First-principles data

compound	space group	method	remark	result
D024 Al$_{3}$Dy	-	r²SCAN	4f moments left out	net magnetisation 0.00 μB per formula unit
cubic double perovskite Ba$_{2}$BiO$_{6}$Y	-	HSE06	-	magnetic moment 0.00 μB per formula unit
FeGe(OH)6	P1	PBE0	-	total magnetic moment 2.00 μB/formula unit
Se$_{2}$Ta$_{6}$Te	C2/m	r²SCAN+rVV10	-	net magnetic moment 0.00 μB per formula unit
Br$_{9}$Tl$_{3}$W$_{2}$	Cm	r²SCAN+rVV10	-	M$_{tot}$ per f.u. 0.00 Bohr magnetons
Al$_{2}$CNb$_{3}$	P4$_{1}$32	r²SCAN+rVV10	-	magnetic moment 0.00 μB/formula unit
AcPdTl	Pnma	r²SCAN	-	magnetic moment 0.00 μB per formula unit
Al$_{3}$CoHf$_{2}$	P6$_{3}$/mmc	rSCAN	-	net moment per formula unit 1.73 μB